Computed values

- Sc4Au3Al [R-3m]: DFT (r2SCAN) convex hull distance ΔE_hull 25 meV/atom, cohesive energy (E_coh) 4.51 eV atom⁻¹, total DOS at the Fermi energy 0.56 per eV per atom, γ_band 10.56 mJ/(mol K²), mass density 8.51 g/cm3, ΔHf (incl. SOC) -0.795 eV atom⁻¹
- Sr-Pt-In compound SrPtIn5 [P4/mmm]: DFT (r2SCAN) convex hull distance ΔE_hull 43 meV/atom, cohesive energy (E_coh) 3.28 eV atom⁻¹, total DOS at the Fermi energy 0.33 per eV per atom, γ_band 5.46 mJ/(mol K²), mass density 8.18 g/cm3, ΔHf (incl. SOC) -0.491 eV atom⁻¹
- V4GeC2As [P-6m2]: DFT (r2SCAN) convex hull distance ΔE_hull 22 meV/atom, cohesive energy (E_coh) 5.65 eV atom⁻¹, total DOS at the Fermi energy 0.69 per eV per atom, γ_band 12.96 mJ/(mol K²), mass density 6.62 g/cm3
- TiNbCAs [P63mc]: DFT (r2SCAN) convex hull distance ΔE_hull 0.0 meV/atom, cohesive energy (E_coh) 6.32 eV atom⁻¹, total DOS at the Fermi energy 0.21 per eV per atom, γ_band 1.96 mJ/(mol K²), mass density 6.86 g/cm3
- AgSnTe3 (silver tin telluride) [C2/m]: r2SCAN+rVV10 convex hull distance ΔE_hull 93 meV/atom, cohesive energy (E_coh) 2.90 eV atom⁻¹, total DOS at the Fermi energy 0.16 per eV per atom, γ_band 1.85 mJ/(mol K²), mass density 6.39 g/cm3, ΔHf (incl. SOC) -0.072 eV atom⁻¹
- NiRuAs6 (nickel ruthenium arsenide) [C2/m]: DFT (r2SCAN) convex hull distance ΔE_hull 0.0 meV/atom, cohesive energy (E_coh) 3.81 eV atom⁻¹, total DOS at the Fermi energy 0.03 per eV per atom, γ_band 0.56 mJ/(mol K²), mass density 6.82 g/cm3
- Ta-Ni-Ir compound Ta2NiIr [I4/mmm]: DFT (r2SCAN) convex hull distance ΔE_hull 104 meV/atom, cohesive energy (E_coh) 7.34 eV atom⁻¹, total DOS at the Fermi energy 0.63 per eV per atom, γ_band 6.00 mJ/(mol K²), mass density 16.99 g/cm3, ΔHf (incl. SOC) -0.425 eV atom⁻¹
- Cr3Rh2Ir3 [Immm]: DFT (r2SCAN) convex hull distance ΔE_hull 16 meV/atom, cohesive energy (E_coh) 5.54 eV atom⁻¹, total DOS at the Fermi energy 0.71 per eV per atom, γ_band 13.36 mJ/(mol K²), mass density 14.27 g/cm3, ΔHf (incl. SOC) -0.203 eV atom⁻¹
- NaMnTiS4 (sodium manganese titanium sulfide) [P2/m]: DFT (r2SCAN) convex hull distance ΔE_hull 19 meV/atom, cohesive energy (E_coh) 4.25 eV atom⁻¹, total DOS at the Fermi energy 0.18 per eV per atom, γ_band 3.01 mJ/(mol K²), mass density 2.90 g/cm3
- Ta10Ga6N (tantalum gallium nitride) [P-31m]: DFT (r2SCAN) convex hull distance ΔE_hull 0.0 meV/atom, cohesive energy (E_coh) 6.45 eV atom⁻¹, total DOS at the Fermi energy 0.31 per eV per atom, γ_band 12.6 mJ/(mol K²), mass density 13.93 g/cm3, ΔHf (incl. SOC) -0.498 eV atom⁻¹
- Pd3PtB (palladium platinum boride) [Imma]: DFT (r2SCAN) convex hull distance ΔE_hull 0.0 meV/atom, cohesive energy (E_coh) 5.07 eV atom⁻¹, total DOS at the Fermi energy 0.33 per eV per atom, γ_band 3.85 mJ/(mol K²), mass density 12.67 g/cm3, ΔHf (incl. SOC) -0.229 eV atom⁻¹
- CaY2Zn2 [P4/mbm]: DFT (r2SCAN) convex hull distance ΔE_hull 79 meV/atom, cohesive energy (E_coh) 2.88 eV atom⁻¹, total DOS at the Fermi energy 0.84 per eV per atom, γ_band 9.95 mJ/(mol K²), mass density 4.45 g/cm3
- Bi3GeS6 [Cmc2_1]: r2SCAN+rVV10 convex hull distance ΔE_hull 100 meV/atom, cohesive energy (E_coh) 3.35 eV atom⁻¹, total DOS at the Fermi energy 0.42 per eV per atom, γ_band 9.8 mJ/(mol K²), mass density 5.92 g/cm3, ΔHf (incl. SOC) -0.277 eV atom⁻¹
- Nb-Mn-Fe compound NbMnFe4 [F-43m]: DFT (r2SCAN) convex hull distance ΔE_hull 0.0 meV/atom, cohesive energy (E_coh) 4.81 eV atom⁻¹, total DOS at the Fermi energy 0.43 per eV per atom, γ_band 6.00 mJ/(mol K²), mass density 7.81 g/cm3
- Cu3V4Se8 (copper vanadium selenide) [Cm]: DFT (r2SCAN) convex hull distance ΔE_hull 72 meV/atom, cohesive energy (E_coh) 4.10 eV atom⁻¹, total DOS at the Fermi energy 0.20 per eV per atom, γ_band 7.2 mJ/(mol K²), mass density 5.79 g/cm3
- Pd-Zn-In compound Pd9ZnIn2 [P4/mmm]: DFT (r2SCAN) convex hull distance ΔE_hull 44 meV/atom, cohesive energy (E_coh) 4.01 eV atom⁻¹, total DOS at the Fermi energy 0.84 per eV per atom, γ_band 23.8 mJ/(mol K²), mass density 11.18 g/cm3
- Pd3SbAs [C2/m]: DFT (r2SCAN) convex hull distance ΔE_hull 62 meV/atom, cohesive energy (E_coh) 3.90 eV atom⁻¹, total DOS at the Fermi energy 0.33 per eV per atom, γ_band 3.90 mJ/(mol K²), mass density 9.48 g/cm3, ΔHf (incl. SOC) -0.350 eV atom⁻¹
- Sc-Pd-In-Sn compound Sc3Pd3In2Sn [Amm2]: DFT (r2SCAN) convex hull distance ΔE_hull 0.0 meV/atom, cohesive energy (E_coh) 4.45 eV atom⁻¹, total DOS at the Fermi energy 0.45 per eV per atom, γ_band 9.63 mJ/(mol K²), mass density 7.67 g/cm3, ΔHf (incl. SOC) -0.846 eV atom⁻¹
- Co2Pt [Cmcm]: DFT (r2SCAN) convex hull distance ΔE_hull 40 meV/atom, cohesive energy (E_coh) 5.13 eV atom⁻¹, total DOS at the Fermi energy 0.53 per eV per atom, γ_band 3.72 mJ/(mol K²), mass density 13.94 g/cm3, ΔHf (incl. SOC) -0.078 eV atom⁻¹
- Y-Hf-Ga compound YHfGa6 [P4/mmm]: DFT (r2SCAN) convex hull distance ΔE_hull 41 meV/atom, cohesive energy (E_coh) 3.90 eV atom⁻¹, total DOS at the Fermi energy 0.26 per eV per atom, γ_band 4.88 mJ/(mol K²), mass density 7.95 g/cm3, ΔHf (incl. SOC) -0.458 eV atom⁻¹
- TlSrC2O6 [C2/c]: DFT (r2SCAN) convex hull distance ΔE_hull 79 meV/atom, cohesive energy (E_coh) 5.38 eV atom⁻¹, total DOS at the Fermi energy 0.11 per eV per atom, γ_band 2.6 mJ/(mol K²), mass density 4.94 g/cm3, ΔHf (incl. SOC) -1.746 eV atom⁻¹
- Ba-Au compound Ba5Au6 [Cmmm]: DFT (r2SCAN) convex hull distance ΔE_hull 3 meV/atom, cohesive energy (E_coh) 3.59 eV atom⁻¹, total DOS at the Fermi energy 0.60 per eV per atom, γ_band 15.6 mJ/(mol K²), mass density 8.67 g/cm3, ΔHf (incl. SOC) -0.782 eV atom⁻¹
- Ba2Zn2SnSi (barium zinc tin silicide) [P-6m2]: DFT (r2SCAN) convex hull distance ΔE_hull 23 meV/atom, cohesive energy (E_coh) 3.02 eV atom⁻¹, total DOS at the Fermi energy 0.22 per eV per atom, γ_band 3.06 mJ/(mol K²), mass density 5.20 g/cm3, ΔHf (incl. SOC) -0.530 eV atom⁻¹
- SrCaZn4 [F-43m]: DFT (r2SCAN) convex hull distance ΔE_hull 69 meV/atom, cohesive energy (E_coh) 1.84 eV atom⁻¹, total DOS at the Fermi energy 0.58 per eV per atom, γ_band 8.28 mJ/(mol K²), mass density 5.14 g/cm3
- Y2RhPt3Si4 [P-4m2]: DFT (r2SCAN) convex hull distance ΔE_hull 0.0 meV/atom, cohesive energy (E_coh) 6.13 eV atom⁻¹, total DOS at the Fermi energy 0.43 per eV per atom, γ_band 10.1 mJ/(mol K²), mass density 9.64 g/cm3, ΔHf (incl. SOC) -1.182 eV atom⁻¹
- V-Co-Cu-Al compound VCoCuAl [F-43m]: DFT (r2SCAN) convex hull distance ΔE_hull 115 meV/atom, cohesive energy (E_coh) 4.44 eV atom⁻¹, total DOS at the Fermi energy 0.18 per eV per atom, γ_band 1.72 mJ/(mol K²), mass density 6.86 g/cm3
- ScMnSi [P4/nmm]: DFT (r2SCAN) convex hull distance ΔE_hull 33 meV/atom, cohesive energy (E_coh) 4.62 eV atom⁻¹, total DOS at the Fermi energy 0.69 per eV per atom, γ_band 4.89 mJ/(mol K²), mass density 4.24 g/cm3; vs experiment: ScMnSi (Fe2P type, P-62m): density 4.44 g/cm³ (X-ray density, X-ray diffraction)
- Mg-Ag-In compound MgAgIn2 [R-3m]: DFT (r2SCAN) convex hull distance ΔE_hull 67 meV/atom, cohesive energy (E_coh) 2.40 eV atom⁻¹, total DOS at the Fermi energy 0.35 per eV per atom, γ_band 3.28 mJ/(mol K²), mass density 6.84 g/cm3
- La-In-Ga compound La3In3Ga [C2/m]: DFT (r2SCAN) convex hull distance ΔE_hull 45 meV/atom, cohesive energy (E_coh) 3.78 eV atom⁻¹, total DOS at the Fermi energy 0.69 per eV per atom, γ_band 11.41 mJ/(mol K²), mass density 6.62 g/cm3
- Hf-Au compound HfAu8 [I4/mmm]: DFT (r2SCAN) convex hull distance ΔE_hull 64 meV/atom, cohesive energy (E_coh) 3.93 eV atom⁻¹, total DOS at the Fermi energy 0.40 per eV per atom, γ_band 8.55 mJ/(mol K²), mass density 18.08 g/cm3, ΔHf (incl. SOC) -0.186 eV atom⁻¹
- Zr2TiAgN (zirconium titanium silver nitride) [P4/mmm]: DFT (r2SCAN) convex hull distance ΔE_hull 52 meV/atom, cohesive energy (E_coh) 5.60 eV atom⁻¹, total DOS at the Fermi energy 0.44 per eV per atom, γ_band 5.15 mJ/(mol K²), mass density 7.04 g/cm3
- BaMg6Ge2 (barium magnesium germanide) [P4/mmm]: DFT (r2SCAN) convex hull distance ΔE_hull 42 meV/atom, cohesive energy (E_coh) 2.52 eV atom⁻¹, total DOS at the Fermi energy 0.25 per eV per atom, γ_band 5.40 mJ/(mol K²), mass density 3.30 g/cm3